{"formula": "GaAl2N3", "sg": "Pmmn, orthorhombic", "xc": "MACE-MPA-0 (machine-learned potential)", "conventional cell volume [Å³]": 105.5, "number of atoms in the cell": 12}
{"formula": "Y3PSb2", "sg": "Fmmm", "xc": "MS2", "unit cell volume [Å³]": 648.9, "number of atoms in the cell": 24, "volume per atom [Å³]": 27.04}
{"formula": "MgGa2Te4", "sg": "Ama2", "xc": "revTPSS", "cell volume V (Z = 4) [Å³]": 908.1}
{"formula": "LuScInN3", "sg": "I4mm, tetragonal", "xc": "PET-MAD-S 1.6 (machine-learned potential)", "unit cell volume (12 atoms) [Å³]": 148.5}
{"formula": "BaSr4O5", "sg": "R-3m, rhombohedral", "xc": "r2SCAN meta-GGA", "unit cell volume (hexagonal axes) [Å³]": 536.7, "number of formula units Z": 3}
{"formula": "SrAlHO2", "sg": "Ima2, orthorhombic", "xc": "r2SCAN meta-GGA", "unit cell volume (20 atoms) [Å³]": 221.0, "volume per atom [Å³]": 11.05}
{"formula": "tin monophosphide", "sg": "P-6m2, hexagonal", "xc": "PET-OMAD-S (machine-learned potential)", "unit cell volume [Å³]": 42.66, "number of formula units Z": 1}
{"formula": "Th2BeAl2Si", "sg": "Imm2, orthorhombic", "xc": "r2SCAN meta-GGA", "unit cell volume [Å³]": 254.5, "number of atoms in the cell": 12}
{"formula": "Zn3TlInSe6", "sg": "R3, rhombohedral", "xc": "DFT (PBEsol)", "volume of the unit cell (hexagonal axes) [Å³]": 832.8, "number of atoms in the cell": 33}
{"formula": "farringtonite Mg3(PO4)2", "sg": "P21/c", "xc": "r2SCANh", "cell volume (26 atoms) [Å³]": 314.6}
{"formula": "MgGaAl", "sg": "Pnma, orthorhombic", "xc": "r2SCAN meta-GGA", "cell volume [Å³]": 219.4, "number of atoms in the cell": 12}
{"formula": "Pd2S", "sg": "P63/mmc", "xc": "r2SCAN meta-GGA", "conventional cell volume [Å³]": 95.50, "number of atoms in the cell": 6, "volume per atom [Å³]": 15.92}